Calculated properties

formula  space group  case  functional  remark  result  experimental value
ZnAl₆  Cmcm  -  r2SCAN meta-GGA  -  E_above_hull 107 meV atom⁻¹; cohesive energy (E_coh) 3.18 eV/atom; DOS at EF 0.35 per eV per atom; bare electronic specific heat coefficient γ 5.74 mJ/(mol K²); D_calc 3.28 g/cm^3  -
Au₂NiIn  I4̄m2  -  PBEsol+DMFT  -  γ 7.532 mJ/(mol K²)  -
Nb₃AuC₂  P6₃/mmc  -  r2SCAN meta-GGA  -  E_above_hull 43 meV atom⁻¹; cohesive energy (E_coh) 6.84 eV/atom; DOS at EF 0.40 per eV per atom; bare electronic specific heat coefficient γ 5.70 mJ/(mol K²); D_calc 9.99 g/cm^3; formation enthalpy with spin-orbit coupling -0.527 eV/atom  -
NbPtAl₂  P4/mmm  -0.75% uniaxial strain along [001]  PBEsol+DMFT  -  γ 5.464 mJ/(mol K²)  -
MgRhAl₄  Pmma  -  r2SCAN meta-GGA  -  E_above_hull 17 meV atom⁻¹; cohesive energy (E_coh) 4.04 eV/atom; DOS at EF 0.24 per eV per atom; bare electronic specific heat coefficient γ 3.42 mJ/(mol K²); D_calc 3.80 g/cm^3  -
SrPd₂Ag₄  I4/mmm  -  r2SCAN meta-GGA  -  E_above_hull 60 meV atom⁻¹; cohesive energy (E_coh) 3.30 eV/atom; DOS at EF 0.31 per eV per atom; bare electronic specific heat coefficient γ 5.18 mJ/(mol K²); D_calc 9.05 g/cm^3  -
Y₆CrSi₂S₁₄  P1  -  r2SCAN meta-GGA  -  constant-volume heat capacity at 50 K 110 J/(mol K); constant-volume heat capacity at 100 K 288 J/(mol K); constant-volume heat capacity at 200 K 451 J/(mol K); constant-volume heat capacity at 298 K 511 J/(mol K); constant-volume heat capacity at 600 K 557 J/(mol K); constant-volume heat capacity at 1000 K 568 J/(mol K)  -
cubic Laves phase ThOs₂  -  -  r2SCAN meta-GGA  -  E_above_hull 9 meV atom⁻¹; cohesive energy (E_coh) 7.64 eV/atom; DOS at EF 0.77 per eV per atom; bare electronic specific heat coefficient γ 5.40 mJ/(mol K²); D_calc 17.87 g/cm^3; formation enthalpy with spin-orbit coupling -0.291 eV/atom  -
Au3O2(CO3)2  P21/c  -  r2SCAN meta-GGA  -  entropy of lattice vibrations at 50 K 32 J/(mol K); entropy of lattice vibrations at 100 K 87 J/(mol K); entropy of lattice vibrations at 200 K 185 J/(mol K); entropy of lattice vibrations at 298 K 261 J/(mol K); entropy of lattice vibrations at 600 K 436 J/(mol K); entropy of lattice vibrations at 1000 K 584 J/(mol K)  -
RuAuZn₂  P4/mmm  -  r2SCAN meta-GGA  -  E_above_hull 67 meV atom⁻¹; cohesive energy (E_coh) 3.27 eV/atom; DOS at EF 0.56 per eV per atom; bare electronic specific heat coefficient γ 5.32 mJ/(mol K²); D_calc 12.36 g/cm^3; formation enthalpy with spin-orbit coupling -0.113 eV/atom  -
tetragonal Nb₃Si  -  -  r2SCAN meta-GGA  -  E_above_hull 11 meV atom⁻¹; cohesive energy (E_coh) 6.47 eV/atom; DOS at EF 0.60 per eV per atom; bare electronic specific heat coefficient γ 5.64 mJ/(mol K²); D_calc 7.49 g/cm^3  density = 7.53 g/cm³ (Ti3P type); Nb3Si (A15, Pm-3n): Sommerfeld coefficient = 24 mJ/(mol K²)
TiCuGa  Imma  -  r2SCAN meta-GGA  -  E_above_hull 0.0 meV atom⁻¹; cohesive energy (E_coh) 4.18 eV/atom; DOS at EF 0.48 per eV per atom; bare electronic specific heat coefficient γ 3.39 mJ/(mol K²); D_calc 7.04 g/cm^3  -
La2MgPd  P4/mmm  -  r2SCAN meta-GGA  -  E_above_hull 74 meV atom⁻¹; cohesive energy (E_coh) 3.85 eV/atom; DOS at EF 0.81 per eV per atom; bare electronic specific heat coefficient γ 7.68 mJ/(mol K²); D_calc 6.02 g/cm^3  -
RhIn2  I4/mcm  -  PBEsol+DMFT  -  γ 3.279 mJ/(mol K²)  -
Pt₃RhSe₈  R3̄m  -  r2SCAN+rVV10  -  E_above_hull 39 meV atom⁻¹; cohesive energy (E_coh) 4.24 eV/atom; DOS at EF 0.31 per eV per atom; bare electronic specific heat coefficient γ 8.8 mJ/(mol K²); D_calc 8.39 g/cm^3; formation enthalpy with spin-orbit coupling -0.421 eV/atom  -
MgScIrCu  F4̄3m  -  GGA-PBEsol  -  lowest optical-branch frequency at the BZ center (negative for an imaginary mode) 113.7 cm^-1; mean coefficient of linear thermal expansion at room temperature 12.41 ppm/K; mode-averaged Grüneisen parameter at room temperature 1.867; molar heat capacity at constant pressure and 300 K 96.36 J/(mol K); S(298.15 K) 135.80 J/(mol K)  -
AgZnGaAl2  P21/m  -  r2SCAN meta-GGA  -  E_above_hull 93 meV atom⁻¹; cohesive energy (E_coh) 2.80 eV/atom; DOS at EF 0.28 per eV per atom; bare electronic specific heat coefficient γ 3.25 mJ/(mol K²); D_calc 5.84 g/cm^3  -
Cu3Mn4ThO12  Im-3  -  r2SCAN+U  -  E_above_hull 6 meV atom⁻¹; DOS at EF 0.20 per eV per atom; bare electronic specific heat coefficient γ 9.4 mJ/(mol K²); D_calc 6.94 g/cm^3; formation enthalpy with spin-orbit coupling -1.955 eV/atom  -
SrNiCuZn  R3m  -  r2SCAN meta-GGA  -  E_above_hull 1 meV atom⁻¹; cohesive energy (E_coh) 3.12 eV/atom; DOS at EF 0.45 per eV per atom; bare electronic specific heat coefficient γ 4.24 mJ/(mol K²); D_calc 5.75 g/cm^3  -
GeSbS glass (atomic ratio Ge:Sb:S = 19:45:36)  -  -  r2SCAN+rVV10  a learned potential made the glass  vibrational entropy S_vib at room temperature 4.69 k_B per atom; phonon zero-point energy 29.5 meV atom⁻¹  -
TaNb₂Al(110) surface  P4/mmm  11.9 Å film  PBEsol+DMFT  -  γ 9.360 mJ/(mol K²)  -
YPdZn₄  Cmcm  -  r2SCAN meta-GGA  -  E_above_hull 105 meV atom⁻¹; cohesive energy (E_coh) 2.75 eV/atom; DOS at EF 0.46 per eV per atom; bare electronic specific heat coefficient γ 6.54 mJ/(mol K²); D_calc 7.30 g/cm^3  -
La₂Ni₃Sb₄  P4̄m2  -  r2SCAN meta-GGA  -  E_above_hull 36 meV atom⁻¹; cohesive energy (E_coh) 4.33 eV/atom; DOS at EF 0.44 per eV per atom; bare electronic specific heat coefficient γ 9.27 mJ/(mol K²); D_calc 7.72 g/cm^3; formation enthalpy with spin-orbit coupling -0.772 eV/atom  -
Co₄Ni₈Rh  C2/m  -  r2SCAN meta-GGA  -  E_above_hull 24 meV atom⁻¹; cohesive energy (E_coh) 4.73 eV/atom; DOS at EF 0.86 per eV per atom; bare electronic specific heat coefficient γ 26.3 mJ/(mol K²); D_calc 9.46 g/cm^3  -